formula  symmetry  theory  melting point [K]  heat of fusion by a potential corrected by DFT [kJ/mol]  volume change on melting (DFT-corrected potential) [%]
tetragonal Cu3Be2Zn  P4/mmm, no. 123  PET-MAD corrected by r2SCAN, by thermodynamic integration  953  73.2  4.5